DFT results

[r2SCAN meta-GGA] WN [No. 186]: unit cell volume = 46.68 Å³, number of formula units Z = 2
[DFT (PBEsol)] Th₂Ag [No. 140]: unit cell volume (Z = 4) = 321.3 Å³
[r2SCAN meta-GGA] Ti₂CuZn [No. 225]: conventional cell volume (16 atoms) = 239.0 Å³
[DFT-LDA] TiSi2O6 [C222]: cell volume (18 atoms) = 279.2 Å³
[r2SCAN meta-GGA] Tl2MoO6 [C2/c]: unit-cell volume = 508.3 Å³, number of atoms in the cell = 36, volume per atom = 14.12 Å³
[r2SCAN meta-GGA] FeCoSi [No. 164]: volume of the unit cell (6 atoms) = 64.08 Å³
[r2SCAN meta-GGA] InGaNSb [R3m]: unit cell volume (hexagonal axes) = 260.1 Å³, number of formula units Z = 3
[OFR2] L11 PtCu [R-3m]: unit cell volume (hexagonal axes) = 80.77 Å³, number of atoms in the cell = 6
[r2SCAN+rVV10] Ba₄SnS₅ [No. 79]: volume of the conventional unit cell (Z = 2) = 626.0 Å³
[DFT-LDA] Pb2SSe [R3m]: cell volume V (hexagonal axes) = 316.0 Å³, number of formula units Z = 3
[DFT (PBE)] ZrAl₂Ru₃ [No. 164]: unit-cell volume (6 atoms) = 90.09 Å³
[BEEF-vdW] HfCoGa₅ [No. 123]: conventional cell volume = 115.1 Å³, number of atoms in the cell = 7, volume per atom = 16.44 Å³
[HSE06+D3] BaMg₂SbAs [No. 62]: conventional cell volume (Z = 4) = 539.8 Å³
[r2SCAN meta-GGA] PbSrHfTiO₆ [No. 216]: conventional cell volume (40 atoms) = 518.4 Å³, volume per atom = 12.96 Å³
[r2SCAN meta-GGA] spinel ZnTi₂O₄ (remark: doubtful: the cells may be in different spin or electronic states, so their differences needn't come from the stated change): unit-cell volume (56 atoms) = 605.4 Å³
[r2SCAN meta-GGA] Zr₃Ir₂CuZnAl₂ [No. 38]: cell volume = 304.7 Å³, number of formula units Z = 2
[DFT (PBEsol)] ZnTe [F-43m]: cell volume = 224.0 Å³, number of formula units Z = 4
[r2SCAN meta-GGA] CoPdCu3Zn3 [R3m]: volume of the conventional unit cell (hexagonal axes) = 302.4 Å³, number of formula units Z = 3
[r2SCAN+D3(BJ)] NbHgI4 [C2/m]: cell volume V = 450.5 Å³, number of formula units Z = 2
[r2SCAN+rVV10] Cs₃Sb₂Cl₉ [No. 160]: volume of the conventional unit cell (hexagonal axes) = 1320 Å³, number of formula units Z = 3
[r2SCAN meta-GGA] Cu₂ZnO₄ [No. 141]: unit cell volume = 305.8 Å³, number of formula units Z = 4
[r2SCAN meta-GGA] GeSi₇ [No. 35]: unit-cell volume = 344.5 Å³, number of formula units Z = 2
[PET-MAD-S 1.6 (machine-learned potential)] AgGaS₂ [No. 160]: unit-cell volume (hexagonal axes, 12 atoms) = 228.1 Å³
[r2SCAN+rVV10] Fe3Pt3Sb2As [P-6]: conventional cell volume = 156.3 Å³, number of formula units Z = 1
[r2SCAN meta-GGA] ZnIn₅ [No. 65]: cell volume V = 292.5 Å³, number of formula units Z = 2
[DFT (PBEsol)] In₃PAs₂ [No. 44]: unit cell volume = 327.2 Å³, number of atoms in the cell = 12
[r2SCAN meta-GGA] CsKIn2O2 [Cm]: unit-cell volume = 310.6 Å³, number of formula units Z = 2
[PET-OMat-S (machine-learned potential)] LuScV2O8 [I-4]: unit cell volume (24 atoms) = 268.8 Å³
[r2SCAN meta-GGA] HfZrPdN [No. 63]: cell volume V = 243.4 Å³, number of atoms in the cell = 16
[HSE06 hybrid DFT] Zr₄PSe₅ [No. 12]: volume of the unit cell (Z = 2) = 457.9 Å³, volume per atom = 22.89 Å³
[DFT (PBEsol)] Pb₂SnSTe₂ [No. 8]: cell volume V (Z = 4) = 721.4 Å³, volume per atom = 30.06 Å³
[r2SCAN+rVV10] Cs₂SnSiH₆ [No. 160]: unit-cell volume (hexagonal axes) = 603.3 Å³, number of formula units Z = 3